First-principles data

According to r2SCAN+rVV10, CoNiTe₃ (R3̄, rhombohedral) has a total magnetic moment of 0.00 μB per formula unit.
According to r2SCANh, InMg₂LiSb₄ (Pc, monoclinic) has a total spin moment of 0.00 μB/formula unit.
At the HSE level, ZnGaPS (R3m) shows a magnetic moment of 0.00 μB per formula unit.
At the GGA-PBEsol level, TiZr₂N₃ (Immm, orthorhombic) shows a net magnetic moment per f.u. of 0.00 μ_B.